Calculated properties

With PET-OMat-S (machine-learned potential), we obtain for Hg1 Mn1 Zn3 Zr1 [#160] a unit cell volume (hexagonal axes) of 308.6 Å³ and a number of atoms in the cell of 18.
Calculations on Ni3Zn2Ga [P4/mmm] with DFT (PBE) yield a unit cell volume (Z = 1) of 73.37 Å³ and a volume per atom of 12.23 Å³.
With HSE06 hybrid DFT, we obtain for Se1 Ti3 [#167] a unit cell volume (hexagonal axes, 24 atoms) of 440.4 Å³.
Calculations on Cd1 F6 Th1 [#225] with HISS yield a unit cell volume of 708.7 Å³ and a number of atoms in the cell of 32.
Calculations on Be1 Mg1 S2 [#122] with r2SCAN+rVV10 yield a unit cell volume (Z = 4) of 288.3 Å³.
Calculations on Ag2 Ca1 Ga3 [#191] with HSE12+SOC yield a unit cell volume of 117.2 Å³ and a number of formula units Z of 1.
With r2SCAN meta-GGA, we obtain for Ti1 W3 [#71] a unit cell volume of 126.7 Å³ and a number of atoms in the cell of 8.
Calculations on Mo1 O5 Sr2 [#62] with r2SCAN+rVV10 yield a unit cell volume of 428.2 Å³, a number of formula units Z of 4 and a volume per atom of 13.38 Å³.